First-principles data

r2SCAN+rVV10 predicts that As2Au2Ni (P4/mmm) has a net magnetic moment per formula unit of 0.00 μB.
r2SCAN+U gives Ba4CoNbO8 (Cmmm) a net magnetic moment per formula unit of 0.00 μB.
DFT-r2SCAN predicts that FeLaSb3 (Pbcm) has a net magnetic moment per formula unit of 0.00 μB.
DFT-r2SCAN predicts that Ag3IrPt4 (P3m1) (remark: another spin order may be lower) has a net magnetic moment per formula unit of 1.15 μB.
DFT-r2SCAN gives As4Ru (C222_1) a net magnetic moment per formula unit of 0.00 μB.
DFT (LDA) predicts that Mn4PtRh (F-43m) (remark: not the ground state) has a net magnetic moment per formula unit of 3.30 μB.
DFT-r2SCAN predicts that CrPTi (P-62m) has a net magnetic moment per formula unit of 0.28 μB.
DFT-r2SCAN gives Cs3Tl(SO4)2 (Pmn21) a net magnetic moment per formula unit of 0.00 μB.
r2SCAN+rVV10 gives AlLu3O6 (P2_1/m) a net magnetic moment per formula unit of 0.00 μB.
DFT-r2SCAN predicts that N5ScTi3 (Cm) has a net magnetic moment per formula unit of 0.00 μB.
DFT-r2SCAN gives MgMoO4·H2O (Fddd) a net magnetic moment per formula unit of 0.00 μB.
DFT-PBEsol predicts that MgN4Zr3 (I4/mmm) has a net magnetic moment per formula unit of 0.00 μB.
DFT-r2SCAN predicts that Ni4SiU (Cmmm) has a net magnetic moment per formula unit of 0.00 μB.
r2SCAN+rVV10 gives RaLa3Ga4 (Pmmn) (remark: the magnetic order is undecided) a net magnetic moment per formula unit of 0.76 μB.
DFT-PBE predicts that Fe2PdPt (Pmmm) (remark: another spin order may be lower) has a net magnetic moment per formula unit of 6.59 μB.
r2SCAN+rVV10 gives Au2GeP2Si (P1) a net magnetic moment per formula unit of 0.00 μB.